Calculated properties

1. iron platinum germanide Fe₂PtGe (space group P4/mmm): r2SCAN ΔEf -0.17 eV atom⁻¹
2. Ag2HgSnTe3S (space group Cm): r2SCAN+rVV10 shortest Sn–S bond length 2.44 Å, shortest Ag–S bond length 2.49 Å, shortest Ag–Te bond length 2.75 Å, shortest Hg–S bond length 2.75 Å